With r2SCAN meta-GGA, we obtain for Ca3CeNp2P6 (C2/m) an energy of cohesion of 4.72 eV per atom, a ρ of 5.25 g/cm3 and a ΔHf (incl. SOC) of -1.443 eV per atom. With r2SCAN meta-GGA, we obtain for V4SbS8 (F-43m, No. 216) an energy of cohesion of 4.41 eV per atom, a ρ of 3.76 g/cm3 and a ΔHf (incl. SOC) of -0.953 eV per atom. Calculations on Au3As (Pm-3m) with AFQMC yield an energy of cohesion of 2.811 eV per atom. Calculations on BaSr2Ge (Cmcm, No. 63) with r2SCAN meta-GGA yield an energy of cohesion of 2.79 eV per atom and a ρ of 3.73 g/cm3.